Calculated properties

MgTeF6 (space group R-3, no. 148) by the RPA on the volume (on r2SCAN's orbitals) -> volume by the RPA 14.34 Å³ per atom
O3-TiNaO2 (space group R-3m, no. 166) by the RPA on the volume (on r2SCAN's orbitals) -> volume by the RPA 10.68 Å³ per atom
Li4SeO5 (space group C2/c, no. 15) by the RPA on the volume (on r2SCAN's orbitals) -> volume by the RPA 9.55 Å³ per atom
AgSn2Te3 (space group P-3m1) by the RPA on the volume (on r2SCAN's orbitals) -> volume by the RPA 28.40 Å³ per atom